DFT results

Compound  Symmetry  Functional  Result
Ge$_{2}$La$_{2}$Te  R$\bar{3}$m  r2SCAN+rVV10  E above hull 0.0 meV atom⁻¹; cohesive energy E$_{c}$ 5.07 eV atom⁻¹; DOS at the Fermi level 0.41 per eV per atom; bare Sommerfeld coefficient 4.85 mJ/(mol K²); calculated density 6.56 g/cm3; SOC-corrected formation energy -1.251 eV atom⁻¹
ordered VSe$_{1.75}$S$_{0.25}$  P3m1  PBEsol+DMFT  electronic specific heat coefficient 18.141 mJ/(mol K²)
VRh4Zn2Ga  P4/mmm  r2SCAN  E above hull 0.0 meV atom⁻¹; cohesive energy E$_{c}$ 4.63 eV atom⁻¹; DOS at the Fermi level 0.31 per eV per atom; bare Sommerfeld coefficient 5.84 mJ/(mol K²); calculated density 10.33 g/cm3
CaPt2B  P6222  r2SCAN  E above hull 0.0 meV atom⁻¹; cohesive energy E$_{c}$ 5.78 eV atom⁻¹; DOS at the Fermi level 0.41 per eV per atom; bare Sommerfeld coefficient 3.84 mJ/(mol K²); calculated density 11.26 g/cm3; SOC-corrected formation energy -0.840 eV atom⁻¹
Ag7Te3Se  Cm  r2SCAN+rVV10  E above hull 45 meV atom⁻¹; cohesive energy E$_{c}$ 2.99 eV atom⁻¹; DOS at the Fermi level 0.39 per eV per atom; bare Sommerfeld coefficient 10.1 mJ/(mol K²); calculated density 7.63 g/cm3; SOC-corrected formation energy -0.042 eV atom⁻¹
manganese gallium selenide MnGaSe$_{3}$  Cmc2$_{1}$  r2SCAN+rVV10  entropy of lattice vibrations at 50 K 24.5 J/(mol K); entropy of lattice vibrations at 100 K 68.0 J/(mol K); entropy of lattice vibrations at 200 K 136.5 J/(mol K); entropy of lattice vibrations at 298 K 182.5 J/(mol K); entropy of lattice vibrations at 600 K 267.5 J/(mol K); entropy of lattice vibrations at 1000 K 330.5 J/(mol K)
intermetallic Sc$_{2}$MgMo  Pmmm  r2SCAN  E above hull 114 meV atom⁻¹; cohesive energy E$_{c}$ 3.76 eV atom⁻¹; DOS at the Fermi level 1.07 per eV per atom; bare Sommerfeld coefficient 10.04 mJ/(mol K²); calculated density 4.11 g/cm3
intermetallic La$_{2}$NiGa$_{10}$  I4/mmm  r2SCAN  E above hull 0.0 meV atom⁻¹; cohesive energy E$_{c}$ 3.69 eV atom⁻¹; DOS at the Fermi level 0.23 per eV per atom; bare Sommerfeld coefficient 7.0 mJ/(mol K²); calculated density 6.98 g/cm3